DFT results

NiBaPF (P4/nmm) by GGA-PBEsol -> volume of the conventional unit cell (Z = 2) 145.1 Å³
half-Heusler SnPdHf (F-43m) by r2SCAN+D3 -> unit cell volume (Z = 4) 249.6 Å³
AlRh2Li (Fm-3m) by GGA-PBEsol -> volume of the unit cell (Z = 4) 200.3 Å³
Zn3MgC4N8 (R-3m) by PET-MAD-S 1.6 (machine-learned potential) -> unit cell volume (hexagonal axes) 510.1 Å³, number of formula units Z 3
GaInTeS5 (P1) by HSE -> cell volume (8 atoms) 231.8 Å³
Zr3Os (P4/mmm) by r²SCAN -> unit cell volume (Z = 1) 80.88 Å³
HgZn3Se4 (R3m) by PET-OMat-S (machine-learned potential) -> volume of the unit cell (hexagonal axes) 607.4 Å³, number of formula units Z 3
Cd2Ca5Ba3 (P1) by MACE-MPA-0 (machine-learned potential) -> cell volume (10 atoms) 425.2 Å³, volume per atom 42.52 Å³
Cd2SiO4 (Pbam) by MACE-MPA-0 (machine-learned potential) -> volume of the conventional unit cell (14 atoms) 157.5 Å³
Rh3Ni2O8 (C2/m) by r2SCAN+U -> volume of the conventional unit cell (Z = 2) 282.6 Å³, volume per atom 10.87 Å³
Li2AgPS4 (I-42m) by GGA-PBEsol -> unit-cell volume (16 atoms) 309.6 Å³, volume per atom 19.35 Å³
NaCaBi (Pnma) by r²SCAN -> unit-cell volume 367.4 Å³, number of formula units Z 4, volume per atom 30.62 Å³
HfZrCoNi (Amm2) by r2SCAN+rVV10 -> unit cell volume (Z = 2) 126.7 Å³
Nb6TeSe (Pm-3) by PET-OMAD-S (machine-learned potential) -> cell volume 138.6 Å³, number of formula units Z 1
In6NSbP2As2 (Cm) by r²SCAN -> cell volume 625.7 Å³, number of atoms in the cell 24, volume per atom 26.07 Å³
NpSrCsBr6 (P-31c) by r2SCAN+U -> cell volume 821.0 Å³, number of formula units Z 2
Zn17Na2 (R-3m) by GGA-PBEsol -> unit cell volume (hexagonal axes) 883.5 Å³, number of formula units Z 3, volume per atom 15.50 Å³
UCr2O6 (P-31m) by r2SCAN+U -> volume of the conventional unit cell 100.4 Å³, number of formula units Z 1
WTi3C4 (I4/mmm) by r²SCAN -> conventional cell volume 161.6 Å³, number of formula units Z 2
L10 PtV by DFT-LDA -> unit cell volume 26.95 Å³, number of formula units Z 1
C13H10N4S5 (C2) by r2SCAN+D3(BJ) -> unit-cell volume 785.6 Å³, number of formula units Z 2
Hf2N (P-3m1) by GGA-PBEsol -> volume of the unit cell 45.64 Å³, number of formula units Z 1
Hg2SeS (P-4m2) by r²SCAN -> unit cell volume (4 atoms) 111.0 Å³
Ir2LuBa3O9 (P6_3/mmc) by r²SCAN -> unit cell volume 428.4 Å³, number of atoms in the cell 30
CaNaC2N (Cm) by GGA-PBEsol -> unit cell volume 134.3 Å³, number of formula units Z 2
Hg5Se4Te (I-4m2) by PET-MAD-S 1.6 (machine-learned potential) -> unit cell volume 618.0 Å³, number of formula units Z 2, volume per atom 30.90 Å³
Sr5SSe4 (I4/mmm) by HSE -> unit cell volume 603.3 Å³, number of formula units Z 2
SnCdTlKTe4 (I222) by PET-OMat-S (machine-learned potential) -> volume of the conventional unit cell (16 atoms) 567.9 Å³
Ta2ZrNiO8 (P2) by GGA-PBE -> unit cell volume 141.8 Å³, number of atoms in the cell 12
ZrCu2Br3Cl3 (P3) by r²SCAN -> unit-cell volume 240.1 Å³, number of atoms in the cell 9
KRbF2 (R-3m) by SCAN+rVV10 -> unit cell volume (hexagonal axes, 12 atoms) 239.6 Å³
AgMg2Ca3 (Cmmm) by r²SCAN -> unit-cell volume (Z = 4) 696.7 Å³